DFT results

| crystal | symmetry | case | functional | remark | result | lab value |
|---|---|---|---|---|---|---|
| Cu3GaTe4 | Pmn21 | - | r²SCAN+rVV10 | - | EFG Vzz (Ga) -0.39 ×10²¹ V/m²; asymmetry parameter of the electric field gradient at Ga 0.00; Ga NQCC (absolute value) 1.61 MHz; highest NQR transition frequency for Ga 0.807 MHz | - |
| monoclinic B1 Ca1 H3 Ni1 O10 P2 | C2/c, no. 15 | - | r²SCAN+U | has imaginary modes; without LO-TO splitting | highest optical phonon frequency at Γ 3688 cm-1 | - |
| orthorhombic Hg1 S2 Zn1 | Pmc2_1, no. 26 | Cd incorporated on the Hg sublattice, 12.5% Cd doping | HSE06 | - | calculated largest Eg near the Fermi energy 1.712 eV; calculated highest occupied to lowest unoccupied eigenvalue gap 1.712 eV | - |
| rhombohedral Cs1 Pr1 S2 | R-3m, no. 166 | - | r²SCAN+rVV10 | - | average on-site IFC (Cs) 34 N/m; average on-site IFC (Pr) 123 N/m; average on-site IFC (S) 82 N/m | - |
| LaAgSi2 | Cmcm | - | r2SCAN | - | volume per atom 20.9 Å3/atom | - |
| SrGeO3/K0.5Na0.5TaO3 on SrTiO3(001) | - | - | a dielectric-dependent hybrid with spin–orbit coupling | - | hole barrier from the first layer into the second layer 0.362 eV; calculated Eg(first layer) 2.206 eV; calculated Eg(second layer) 4.009 eV | - |
| LiIrSb | P4/nmm | - | r2SCAN | - | resistivity–mean free path product along the worst axis 23.0 ×10⁻¹⁶ Ω m² | - |
| tetragonal Cr1 Ni2 Zn1 | P4/mmm, no. 123 | - | r2SCAN | - | net spin moment 0.00 μB/atom | - |
| tetragonal Bi2 Sc1 Ti2 Zr1 | I4mm, no. 107 | - | MACE-MPA-0 (machine-learned potential) | - | G_VRH 35.94 GPa; VRH Young's modulus 94.83 GPa; C11 107.6 GPa; C12 61.67 GPa; C13 82.97 GPa; C33 141.6 GPa | - |
| tetragonal Cd1 H10 K6 Zn1 | I-42m, no. 121 | ε_biax = +2% in the (001) plane, all other strains zero | PET-OMat-S (machine-learned potential) | - | total energy per atom referenced to zero strain 1.503 meV atom⁻¹; average in-plane stress (tensile positive) 0.614 GPa | - |
| Ba3SrMg2Si4O14 | Cm | - | r2SCAN | - | formation energy from the elements -3.23 eV per atom | - |
| 2H-WS2 | - | Zr incorporated on the W sublattice | r²SCAN+rVV10 with HSE06 band edges | further charges may be stable | no-phonon line energy for hole trapping by the defect in charge state -2 0.80 eV; reorganisation energy λ for hole capture by a centre of charge -2 0.01 eV; Eem (radiative h⁺ capture, initial charge -2) 0.79 eV; emission linewidth at 300 K for hole capture by the -2 charge state 0.05 eV | - |
| monoclinic Cl4 Cs2 O2 Pu1 | C2/m, no. 12 | - | r²SCAN+rVV10 | - | constant-volume specific heat (Cv, 298 K) 0.297 J/(g K) | - |
| NH4In(C2O4)2·2H2O | P6222 | - | r²SCAN+rVV10 | - | powder SHG coefficient 0.00 pm/V; maximum SHG coefficient d for parallel pump and harmonic polarizations 0.00 pm/V | - |
| trigonal Al1 Mn8 Nb2 Ta1 | P3m1, no. 156 | - | r2SCAN | - | Al NQCC (absolute value) 3.11 MHz; highest NQR transition frequency for Al 0.830 MHz | - |
| 4H-SiC | P6_3mc, no. 186 | As incorporated on the Si sublattice neighboring interstitial F | r2SCAN | - | complex binding energy (As_Si^+ + F_i^+ -> (As_Si–F_i)^2+, energy cost of separating the pair) -0.34 eV; complex binding energy (As_Si^+ + F_i^- -> (As_Si–F_i)^0, energy cost of separating the pair) 0.52 eV | - |
| monoclinic Ba1 Na1 Sb1 Se3 | P2_1/c, no. 14 | - | r²SCAN with spin–orbit coupling | - | valence-band spin-splitting energy 0.00 meV; coefficient α of the SOC-induced valence-band spin splitting 0.00 eV Å; conduction-band spin splitting 0.00 meV; conduction-band spin-splitting coefficient α 0.00 eV Å | - |
| orthorhombic Ge2 Sn3 | Imm2, no. 44 | - | r2SCAN | - | D(E) averaged from about 0.2 eV below to about 0.2 eV above EF 0.065 states/eV per atom | - |
| TiO2(B) | C2/m | +6.75% shear strain between [001] and [010] | r2SCAN | - | calculated direct band gap 3.374 eV | unstrained TiO2 (anatase, I41/amd): smallest direct gap 3.5 eV |
| thorium monotelluride (110) on a magnesium germanium arsenide (100) substrate | - | - | r²SCAN+rVV10 | - | minimum interfacial distance 2.77 Å; interface dipole barrier -1.43 eV | - |
| triclinic Mo2 W1 | P-1, no. 2 | - | EAM (force field) | - | lowest zone-centre optic mode frequency (negative when imaginary) 118.6 cm-1 | - |
| monoclinic Nb1 Zn1 | P2_1/m, no. 11 | - | HSE06 | - | calculated VBM–CBM gap 0.00 eV | - |
| trigonal Br6 Cd2 Ge1 | P-31m, no. 162 | - | r²SCAN+rVV10 | - | shortest Cd–Br distance 2.78 Å; shortest Ge–Br distance 2.81 Å | - |
| hafnon (HfSiO4) | - | N incorporated on the O sublattice neighboring antisite Si on the Hf sublattice | HSE06 | N_O–Si_Hf(+5) may not be converged; shallow levels aren't counted | highest stable charge state 5 e | - |